Computed values

r2SCAN meta-GGA predicts that TiHfCSe (space group P63mc) has a band centre from the Fermi level (filled shells, Se 4p) of -4.81 eV. r2SCAN meta-GGA predicts that Y6SbS4 (space group Cmcm) has a band centre from the Fermi level (filled shells, S 3p) of -5.39 eV. r2SCAN meta-GGA gives CeCuPH (space group P-3m1) a band centre from the Fermi level (filled shells, P 3p) of -3.38 eV, an electrons per atom (filled shells, H 1s) of 1.2 and a band centre from the Fermi level (filled shells, H 1s) of -5.11 eV. r²SCAN+rVV10 gives SnPu3Rb3Se8 (space group R-3m) a band centre from the Fermi level (filled shells, Sn 5s) of -7.13 eV, an electrons per atom (filled shells, Sn 5p) of 1.9, an electrons per atom (filled shells, Se 4p) of 4.6 and a band centre from the Fermi level (filled shells, Se 4p) of -2.48 eV.